Calculated properties

## Cu₆I₅Br (space group Cm)
r²SCAN+rVV10 results
formation energy from the elements: -0.19 eV atom⁻¹

## Te2O3F2 (space group P-1), Te vacancy, site 2i at 0.12 0.4 0.22, in the growth that favours it most
r²SCAN+rVV10 with HSE06 band edges results
charge-state +2 formation energy (EF at the VB maximum): 3.79 eV
charge-state 0 formation energy (EF at the VB maximum): 4.67 eV
charge-state -1 formation energy (EF at the VB maximum): 6.83 eV
charge-state -2 formation energy (EF at the VB maximum): 8.99 eV
charge-state -3 formation energy (EF at the VB maximum): 10.72 eV
charge-state -4 formation energy (EF at the VB maximum): 12.78 eV

## Nb2V3Mo (space group R-3m)
r2SCAN results
cell volume per atom: 15.6 Å³ per atom

## R3̄m AgScO₂(0001) with a P6₃mc ZnO(0001)A overlayer
r²SCAN+rVV10 with HSE06 band edges results
valence-band edge of ZnO above that of AgScO₂: -0.294 eV
conduction-band edge of ZnO above that of AgScO₂: -1.29 eV